At the r²SCAN+U level, triclinic As2 Cu1 O8 Zn2 (No. 2) (remark: without scattering by spins) shows a lattice thermal conductivity along the a axis at 300 K from the Boltzmann transport equation with r2SCAN+U of 7.33 W/mK, a κ_lat,b (300 K, BTE, r²SCAN+U) of 6.09 W/mK, a c-axis lattice thermal conductivity at 300 K from the Boltzmann transport equation with r2SCAN+U of 4.54 W/mK, a r2SCAN+U Boltzmann-transport lattice thermal conductivity κ_l along the highest-κ direction at 300 K of 7.63 W/mK and a κ_l,avg (300 K, isotopically pure, BTE, r²SCAN+U) of 5.86 W/mK.